{"compound": "ordered IrPTe₀.₇₅S₀.₂₅", "space_group": "R3", "method": "DFT-PBEsol", "conventional cell volume (hexagonal axes) [Å³]": 629.0, "number of atoms in the cell": 36}
{"compound": "Sr₂Pd₄Sb₃", "space_group": "Cmce", "method": "DFT-r2SCAN", "cell volume (36 atoms) [Å³]": 795.6}
{"compound": "Na₄Mn₅O₁₂", "space_group": "P-3", "method": "PBE+U", "unit cell volume (21 atoms) [Å³]": 227.0}
{"compound": "NiPtAu₂Ag₄", "space_group": "Pm", "method": "CHGNet 0.3.0 (machine-learned potential)", "unit cell volume (8 atoms) [Å³]": 134.4}
{"compound": "LiRa₂(BO₃)F₂", "space_group": "P-42₁m", "method": "DFT-r2SCAN", "unit cell volume [Å³]": 271.1, "number of atoms in the cell": 18}
{"compound": "GaTeI", "space_group": "P2₁/c", "method": "rev-vdW-DF2", "unit cell volume (12 atoms) [Å³]": 422.0}
{"compound": "BaPtIn2Ge", "space_group": "I4mm", "method": "DFT-r2SCAN", "unit-cell volume [Å³]": 250.1, "number of formula units Z": 2}
{"compound": "TiTaB4", "space_group": "Immm", "method": "DFT-r2SCAN", "unit cell volume [Å³]": 105.7, "number of atoms in the cell": 12, "volume per atom [Å³]": 8.810}
{"compound": "LaMn2AsF4", "space_group": "R3m", "method": "r²SCAN+U", "unit cell volume (hexagonal axes) [Å³]": 484.6, "number of atoms in the cell": 24}
{"compound": "ordered ZnS₀.₄Se₀.₄Te₀.₂", "space_group": "R3m", "method": "Stillinger-Weber (force field)", "volume of the conventional unit cell (hexagonal axes) [Å³]": 687.1, "number of atoms in the cell": 30}
{"compound": "γ-Mg₂SiO₄", "method": "PBEsol+D3(BJ)", "volume of the unit cell [Å³]": 522.0, "number of formula units Z": 8, "volume per atom [Å³]": 9.321}
{"compound": "iridarsenite (IrAs₂)", "method": "DFT-r2SCAN", "unit cell volume (Z = 4) [Å³]": 211.7}
{"compound": "MgCo₂O₄", "space_group": "Pmmn", "method": "DFT-r2SCAN", "volume of the conventional unit cell (28 atoms) [Å³]": 265.2}
{"compound": "Li₂BiNbO₆", "space_group": "P4/m", "method": "DFT-PBEsol", "cell volume (Z = 1) [Å³]": 120.3}
{"compound": "Mg₂In₂O₅", "space_group": "P6₃/mmc", "method": "DFT-PBE", "unit-cell volume [Å³]": 241.0, "number of atoms in the cell": 18, "volume per atom [Å³]": 13.39}
{"compound": "LaAg2Cd8Tl", "space_group": "R-3m", "method": "DFT-r2SCAN", "unit cell volume (hexagonal axes, 108 atoms) [Å³]": 2451}
{"compound": "BaS₃", "space_group": "P-42₁m", "method": "SCAN", "volume of the conventional unit cell (Z = 2) [Å³]": 201.9}
{"compound": "CoSn₂TaS₈", "space_group": "Pm", "method": "r²SCAN+rVV10", "unit cell volume (Z = 1) [Å³]": 248.5}
{"compound": "Mo₃Au₅", "space_group": "Pmm2", "method": "DFT-HSE06", "unit cell volume (8 atoms) [Å³]": 134.6}
{"compound": "TlPO₂F₂", "space_group": "Cmcm", "method": "r²SCAN+rVV10", "unit-cell volume (24 atoms) [Å³]": 388.1}
{"compound": "Pd₂Sn", "space_group": "Cmc2₁", "method": "DFT-r2SCAN", "volume of the conventional unit cell [Å³]": 412.9, "number of formula units Z": 8}
{"compound": "CoMn", "space_group": "P-6m2", "method": "SevenNet-l3i5 (machine-learned potential)", "unit cell volume (2 atoms) [Å³]": 20.68}
{"compound": "beta-SrCN₂", "method": "MS2", "unit-cell volume (hexagonal axes, 12 atoms) [Å³]": 206.2}
{"compound": "Mn2FeGa3", "space_group": "Cmce", "method": "DFT-r2SCAN", "conventional cell volume (48 atoms) [Å³]": 656.6, "volume per atom [Å³]": 13.68}